Computed values

Crystal & Space group & Functional & Result \\
\hline
MgZnFe$_4$O$_8$ & R3m & r²SCAN+U & pressure derivative of the band gap -10.4 meV/GPa; theoretical V(dE_g/dV) 1.90 eV; theoretical V(∂E$_g$^dir/∂V) -0.43 eV; log-log slope of magnetic moment versus volume 0.08; bulk modulus B 183 GPa \\
Rb$_2$NaNbS$_4$ & P-1 & r²SCAN+rVV10 & pressure derivative of the band gap -52.7 meV/GPa; theoretical V(dE_g/dV) 1.07 eV; theoretical V(∂E$_g$^dir/∂V) 0.75 eV; bulk modulus B 20.3 GPa \\